Computed values

| formula | symmetry | measured | method | result |
|---|---|---|---|---|
| ordered Sn0.2Si0.8C | #44 | - | DFT (r2SCAN) | minimum optical phonon frequency ω_min at the Γ point (imaginary modes negative) 158.3 cm⁻¹; directionally averaged linear coefficient of thermal expansion (CTE) at room temperature 2.622 ppm/°C; average Grüneisen parameter at room temperature 0.760; Cp at room temperature 29.02 J/(mol K); 298.15 K entropy 21.16 J/(mol K) |
| Y2IrCu2 | C2/m | - | DFT (r2SCAN) | E_hull 77 meV/atom; cohesive energy of the solid 5.08 eV per atom; N(EF) 0.49 per eV per atom; unrenormalised electronic heat capacity coefficient 5.80 mJ/(mol K²); crystallographic density Dx 8.35 g/cc; ΔHf (incl. SOC) -0.442 eV per atom |
| ScZnSi | P63/mmc | - | DFT (r2SCAN) | E_hull 29 meV/atom; cohesive energy of the solid 3.96 eV per atom; N(EF) 0.37 per eV per atom; unrenormalised electronic heat capacity coefficient 2.64 mJ/(mol K²); crystallographic density Dx 4.64 g/cc |
| molybdenum(VI) oxide (MoO3) | #173 | MoO3 (Pnma): standard entropy 77.82 J/(mol K) (298 K) | DFT (r2SCAN) | S_vib(100 K) 16.4 J/(mol K); S_vib(200 K) 45.6 J/(mol K); S_vib(298 K) 71.2 J/(mol K); S_vib(600 K) 128.4 J/(mol K); S_vib(1000 K) 176.0 J/(mol K) |
| CuW3 | #71 | - | PBEsol+DMFT | γ 6.224 mJ/(mol K²) |
| ZrZnAl | P-6m2 | - | DFT (r2SCAN) | E_hull 11 meV/atom; cohesive energy of the solid 4.09 eV per atom; N(EF) 0.35 per eV per atom; unrenormalised electronic heat capacity coefficient 2.46 mJ/(mol K²); crystallographic density Dx 5.84 g/cc |
| NbV5Mn6 | #65 | - | DFT (r2SCAN) | E_hull 35 meV/atom; cohesive energy of the solid 4.25 eV per atom; N(EF) 0.61 per eV per atom; unrenormalised electronic heat capacity coefficient 17.2 mJ/(mol K²); crystallographic density Dx 6.88 g/cc |
| SnPdTe3Se | P3m1 | - | PBEsol+DMFT | γ 5.634 mJ/(mol K²) |